Calculations on HfIrAuZn (I-4m2) with r2SCAN yield a real permittivity ε′ at 633 nm of 4.4 and an imaginary part of the dielectric constant at a wavelength of 633 nm of 26.

With r2SCAN, we obtain for the Y-Ni-Sn compound Y₃Ni₂Sn₇ (Cmmm) a real permittivity ε′ at 633 nm of -4.0 and an imaginary part of the dielectric constant at a wavelength of 633 nm of 21.

Calculations on the Cr-Ir compound CrIr (Cmmm) with r2SCAN yield a real permittivity ε′ at 633 nm of 14 and an imaginary part of the dielectric constant at a wavelength of 633 nm of 32.

Calculations on AgAu2 (P-3m1) with r2SCAN yield a real permittivity ε′ at 633 nm of -14 and an imaginary part of the dielectric constant at a wavelength of 633 nm of 3.1.

Calculations on the Sr-Tl-Sn compound Sr₄TlSn₃ (Pmm2) with r2SCAN yield a real permittivity ε′ at 633 nm of 11 and an imaginary part of the dielectric constant at a wavelength of 633 nm of 15.

Calculations on the calcium aluminum silicide CaAl₃Si (I4mm) with r2SCAN yield a real permittivity ε′ at 633 nm of 10 and an imaginary part of the dielectric constant at a wavelength of 633 nm of 25.

With r2SCAN, we obtain for the samarium silver silicide SmAgSi (P-62m) a real permittivity ε′ at 633 nm of 9.7 and an imaginary part of the dielectric constant at a wavelength of 633 nm of 18.

Calculations on Rb2Na(O2)4 (C2/m) with r2SCAN yield a real permittivity ε′ at 633 nm of 1.6 and an imaginary part of the dielectric constant at a wavelength of 633 nm of 0.01.

With r2SCAN, we obtain for the La-Y-Mg-Ag compound LaYMg₂Ag₄ (R-3m) a real permittivity ε′ at 633 nm of -6.2 and an imaginary part of the dielectric constant at a wavelength of 633 nm of 12.

Calculations on the Hf-Ti-Ni compound HfTiNi (Cmcm) with r2SCAN yield a real permittivity ε′ at 633 nm of -3.4 and an imaginary part of the dielectric constant at a wavelength of 633 nm of 20.

Calculations on the Mg-Pt-Au compound Mg₂PtAu (P4/mmm) with r2SCAN yield a real permittivity ε′ at 633 nm of -20 and an imaginary part of the dielectric constant at a wavelength of 633 nm of 15.

With r2SCAN, we obtain for the La-Y-Rh compound LaYRh (P2₁/c) a real permittivity ε′ at 633 nm of -3.5 and an imaginary part of the dielectric constant at a wavelength of 633 nm of 16.

Calculations on the Pd-Pt-Bi compound Pd₇Pt₂Bi₂ (Imm2) with r2SCAN yield a real permittivity ε′ at 633 nm of -11 and an imaginary part of the dielectric constant at a wavelength of 633 nm of 22.

With r2SCAN, we obtain for Sr2Pd5Ag12 (R-3m) a real permittivity ε′ at 633 nm of -7.4 and an imaginary part of the dielectric constant at a wavelength of 633 nm of 11.

Calculations on the copper nickel selenide CuNi₃Se₈ (C2/m) with r2SCAN yield a real permittivity ε′ at 633 nm of -8.4 and an imaginary part of the dielectric constant at a wavelength of 633 nm of 22.

With r2SCAN, we obtain for the Nb-Cr-Mn-Al compound NbCrMnAl (F-43m) a real permittivity ε′ at 633 nm of 17 and an imaginary part of the dielectric constant at a wavelength of 633 nm of 29.